crystal & space group & theory & remark & net magnetisation per formula unit [Bohr magnetons] \\
\hline
Cs$_{3}$Li$_{2}$CuSeS$_{2}$ & #59 & rev-vdW-DF2 & - & 0.00 \\
MoHg$_{6}$P$_{13}$Te & #147 & r2SCAN+rVV10 & - & 0.00 \\
Cs$_{2}$RbNi$_{3}$F$_{9}$ & #194 & r2SCAN & - & 0.00 \\
RbCN & #59 & r2SCAN+rVV10 & - & 0.00 \\
Co3AgCu2 & Pm & HSE06 & another spin order may be lower & 6.22 \\
Y$_{3}$MnAl$_{3}$Ge$_{2}$ & #189 & optB88-vdW & not the ground state & 1.57 \\
ScF$_{3}$ & #221 & r2SCAN & - & 0.00 \\
Ca$_{7}$Ta$_{12}$SiO$_{38}$ & #146 & r2SCAN & - & 0.00 \\
UPtAs$_{2}$ & #129 & optB88-vdW & another spin order may be lower & 1.08 \\
BaCrF$_{4}$ & #140 & r2SCAN+U & the magnetic order is undecided & 4.00 \\
Ca4Ti4O11 & P1 & r2SCAN+U & - & 0.00 \\
Ag$_{3}$CeSb$_{2}$ & P-3m1 & PBEsol & another spin order may be lower & 0.96 \\